Calculated properties

Compound & Space group & Theory & Number of 6s electrons per thallium atom in filled states & Normalized first moment of the occupied Tl 6s projected density of states about the VBM [eV] & Number of 6p electrons per thallium atom in filled states & Number of 3d electrons per copper atom in filled states & Normalized first moment of the occupied Cu 3d projected density of states about the VBM [eV] & Number of 5d electrons per mercury atom in filled states \\
\hline
TlCuHgS$_2$ & P2/c, #13 & r2SCAN+rVV10 & 1.9 & -4.89 & 1.0 & 9.7 & -2.53 & 9.9 \\